First-principles data

r2SCAN+rVV10 gives P63/mmc Ti2AlC(0001) on P-3m1 BaMg2Bi2(0001) (remark: this method failed a lab check: work of separation) an ideal work of separation of 2.17 J m-2.
r2SCAN+rVV10 predicts that I41/amd Mo2N(001) on I4/mmm Gd2BiO2(001) has an ideal work of separation of 2.09 J m-2, a minimum distance across the interface d_min of 2.80 Å and a ΔΦ (Mo2N relative to Gd2BiO2) of -1.31 eV.
r2SCAN+rVV10 gives Cmcm Zr3AlN(001)/Fm-3m LaH2(111) an ideal work of separation of 1.72 J m-2, a minimum distance across the interface d_min of 1.98 Å and a ΔΦ (Zr3AlN relative to LaH2) of 1.37 eV.
r2SCAN+rVV10 gives P6_3mc InN(11-20)/F-43m GaAs(110) a work of separation W_sep of 1.09 J m-2, a closest atomic contact across the interface of 1.93 Å and a dipole at the interface of -0.17 eV.
r2SCAN+rVV10 gives Pnma Sb2Se3(100)/I4/mmm Ba4As2O(001) an ideal work of separation of 0.76 J m-2, a minimum distance across the interface d_min of 2.51 Å and an interfacial dipole energy of 1.09 eV.
r2SCAN+rVV10 gives P21/m NbSe3(001) on I4/mmm In(001) an ideal work of separation of 0.659 J m-2 and a minimum distance across the interface d_min of 2.70 Å.
r2SCAN+rVV10 predicts that Fm-3m LuS(100)/Pm-3m BaSnO3(100) (remark: this method failed a lab check: work of separation) has an ideal work of separation of 3.26 J m-2.
r2SCAN+rVV10 predicts that a film of Pt(001) on Pd-ended PdCoO2(0001) has an ideal work of separation of 4.49 J m-2, an adhesion energy W_ad (capped at twice the metal's surface energy) of 4.49 J m-2, an equilibrium contact angle of 37 ° and a metal–substrate distance of 2.22 Å.
r2SCAN+rVV10 predicts that F-43m ZnS(110)/Fd-3m La2Zr2O7(110) has an ideal work of separation of 0.77 J m-2, a minimum distance across the interface d_min of 1.97 Å and an interfacial dipole energy of 1.63 eV.
r2SCAN+rVV10 predicts that a two-layer AlS slab (remark: this method failed a lab check: work of separation) has a W_sep of 0.228 J m-2.
r2SCAN+rVV10 predicts that F-43m BAs(111)A/P6_3/mmc K3P(0001), coincidence cell 4 has an ideal work of separation of 0.672 J m-2, a minimum distance across the interface d_min of 3.33 Å and an interfacial dipole energy of 2.90 eV.
r2SCAN+rVV10 gives R-3m Sb(0001)/P6/mmm BaAg5(0001) an ideal work of separation of 0.999 J m-2, a minimum distance across the interface d_min of 2.74 Å and a ΔΦ (Sb relative to BaAg5) of 0.295 eV.
r2SCAN+rVV10 gives Ru(0001) on ZrSiO4(101) (zircon structure) (remark: this method failed a lab check: a work of adhesion's change between two substrates) an ideal work of separation of 1.35 J m-2, an adhesion energy W_ad (capped at twice the metal's surface energy) of 1.35 J m-2 and an equilibrium contact angle of 126 °.
r2SCAN+rVV10 predicts that P6_3/mmc Ta4AlC3(0001)/P6_3mc AlN(11-20), coincidence cell 3 (remark: this method failed a lab check: work of separation) has an ideal work of separation of 2.49 J m-2.
r2SCAN+rVV10 predicts that Pm-3m SrTiO3(110)/Fd-3m ZnAl2O4(110) has an ideal work of separation of 2.80 J m-2, a minimum distance across the interface d_min of 1.80 Å and an interfacial dipole energy of -1.20 eV.
r2SCAN+rVV10 gives Ia-3 La2O3(110)/P-4m2 CdZnTe2(100) [zincblende (110)] an ideal work of separation of 0.47 J m-2, a minimum distance across the interface d_min of 1.87 Å and an interfacial dipole energy of -1.61 eV.
r2SCAN+rVV10 gives Cmce KO(111)/P6_3mc CuI(10-10) an ideal work of separation of 0.20 J m-2, a minimum distance across the interface d_min of 3.14 Å and an interfacial dipole energy of -2.39 eV.
r2SCAN+rVV10 gives P3_121 Te(10-10)/F-43m GaN(100) an ideal work of separation of 2.02 J m-2, a minimum distance across the interface d_min of 1.95 Å and an interfacial dipole energy of -2.72 eV.
r2SCAN+rVV10 predicts that Pm-3m SrMg(100)/R-3m RbSmO2(10-14), coincidence cell 3 (remark: this method failed a lab check: work of separation) has an ideal work of separation of 0.876 J m-2.
r2SCAN+rVV10 predicts that Fm-3m CsH(111)/P2/c MgWO4(010) has an ideal work of separation of 0.17 J m-2, a minimum distance across the interface d_min of 3.24 Å and an interfacial dipole energy of -1.40 eV.
r2SCAN+rVV10 predicts that P42/nmc ZrO2(101) on R3m Sb2TeSe2(0001) has an ideal work of separation of 0.32 J m-2 and a minimum distance across the interface d_min of 3.25 Å.
r2SCAN+rVV10 gives R-3m SrSn2As2(0001) on P63/mmc BN(0001) (remark: this method failed a lab check: work of separation) an ideal work of separation of 0.258 J m-2.
r2SCAN+rVV10 gives Pbcn W2C(101) on P-3m1 Pr2O2Se(0001) (remark: this method failed a lab check: work of separation) an ideal work of separation of 2.18 J m-2.
r2SCAN+rVV10 predicts that P6_422 TaSi2(0001)/P-6m2 NbN(10-10) has an ideal work of separation of 2.96 J m-2, a minimum distance across the interface d_min of 1.80 Å and a ΔΦ (TaSi2 relative to NbN) of -1.20 eV.
r2SCAN+rVV10 predicts that Im-3m Fe(111)/P-3m1 HfTe2(0001) has an ideal work of separation of 1.93 J m-2, a minimum distance across the interface d_min of 2.55 Å and a ΔΦ (Fe relative to HfTe2) of -1.01 eV.
r2SCAN+rVV10 gives Pnnm InS(100)/P-43m Cu3VSe4(110) an ideal work of separation of 0.632 J m-2, a minimum distance across the interface d_min of 2.28 Å and an interfacial dipole energy of 1.13 eV.
r2SCAN+rVV10 predicts that a film of Ni(111) on TiN(110) has an ideal work of separation of 3.44 J m-2, an adhesion energy W_ad (capped at twice the metal's surface energy) of 3.44 J m-2, an equilibrium contact angle of 66.8 ° and a metal–substrate distance of 1.91 Å.
r2SCAN+rVV10 gives Pnma BaBr2(100)/P2_13 RuGe(100) an ideal work of separation of 0.74 J m-2, a minimum distance across the interface d_min of 2.55 Å and an interfacial dipole energy of 0.01 eV.
r2SCAN+rVV10 predicts that F-43m GaSb(110)/Fm-3m NaBr(100) has an ideal work of separation of 0.216 J m-2, a minimum distance across the interface d_min of 3.18 Å and an interfacial dipole energy of 0.397 eV.
r2SCAN+rVV10 gives I-42d AgGaTe2(110)/I-42d ZnSnSb2(110) a work of separation W_sep of 1.02 J m-2, a closest atomic contact across the interface of 2.63 Å and a dipole at the interface of 0.10 eV.
r2SCAN+rVV10 gives P6_3/mmc Mg(10-11)/P4/mbm V3B2(110), coincidence cell 3 an ideal work of separation of 2.74 J m-2, a minimum distance across the interface d_min of 2.36 Å and a ΔΦ (Mg relative to V3B2) of -1.53 eV.
r2SCAN+rVV10 predicts that a film of Au(001) on TaSi2(0001) has an ideal work of separation of 2.95 J m-2, an adhesion energy W_ad (capped at twice the metal's surface energy) of 2.79 J m-2, an equilibrium contact angle of 0 ° and a metal–substrate distance of 2.20 Å.